iridium diphosphide in P2_1/c, No. 14 | r2SCAN+rVV10 | unit cell volume 182.0 Å³ | number of atoms in the cell 12
CdMgZnSSe2 in Cc | PBE0-1/3 | unit cell volume (Z = 4) 592.4 Å³
Cu5Sn in P2/m, No. 10 | MACE-MPA-0 (machine-learned potential) | unit cell volume 81.62 Å³ | number of formula units Z 1
ordered CuAlTe0.5S1.5 in C2, No. 5 | r²SCAN | unit cell volume 325.1 Å³ | number of atoms in the cell 16
Ti6IrCo in I4/mmm, No. 139 | GGA-PBEsol | unit cell volume 240.4 Å³ | number of formula units Z 2
IrNiCu3Al5 in Cm, No. 8 | GGA-PBEsol | unit cell volume (Z = 2) 274.0 Å³
rock-salt InN in Fm-3m | PW91 | unit cell volume 103.5 Å³ | number of atoms in the cell 8 | volume per atom 12.94 Å³
CsRbIn2I4 in C2 | r²SCAN | unit cell volume 794.8 Å³ | number of formula units Z 2
Pb4CdTe5 in C2/m, No. 12 | GGA-PBEsol (remark: doubtful: it relaxed to a cell whose proportions differ from the given one's by over 8%) | unit cell volume 640.9 Å³ | number of formula units Z 2 | volume per atom 32.04 Å³
LiMoN2 in R3m, No. 160 | r²SCAN | unit cell volume (hexagonal axes, 12 atoms) 115.4 Å³
Hf2Cd in I4/mmm | PET-OMat-S (machine-learned potential) | unit cell volume 132.4 Å³ | number of formula units Z 2
Ca5LaTe6 in C2/m, No. 12 | r2SCAN+rVV10 | unit cell volume (24 atoms) 771.4 Å³
lanthanum tetraboride in P4/mbm, No. 127 | PBE+D3 | unit cell volume 218.2 Å³ | number of formula units Z 4 | volume per atom 10.91 Å³
CsY5S8 in C2/m | r²SCAN | unit cell volume (28 atoms) 769.0 Å³ | volume per atom 27.47 Å³
Sc2Al in P6_3/mmc, No. 194 | r²SCAN | unit cell volume 127.6 Å³ | number of formula units Z 2
K2Be2AsSb in P-6m2, No. 187 | GGA-PBEsol | unit cell volume 148.6 Å³ | number of formula units Z 1
ordered Li2Sn0.5Si0.5S3 in P1, No. 1 | GGA-PBEsol | unit cell volume (12 atoms) 245.2 Å³
BeZnS2 in Pmn2_1, No. 31 | r²SCAN | unit cell volume 134.6 Å³ | number of formula units Z 2
KCuF4 in Immm, No. 71 | r²SCAN | unit cell volume 371.8 Å³ | number of formula units Z 4
KTlZrBr6 in P-31c, No. 163 | r2SCAN+rVV10 | unit cell volume (Z = 2) 649.4 Å³
Ge2Si3C3Sn2 in R3m, No. 160 | LDA | unit cell volume (hexagonal axes) 483.7 Å³ | number of formula units Z 3
V3CoIr2 in C2/m | HSE12s | unit cell volume 153.3 Å³ | number of formula units Z 2 | volume per atom 12.77 Å³
Pb2(BO3)F in R3 | r²SCAN | unit cell volume (hexagonal axes, Z = 9) 976.5 Å³
chalcopyrite cadmium silicon diarsenide in I-42d, No. 122 | HSE06+D3 | unit cell volume 367.8 Å³ | number of atoms in the cell 16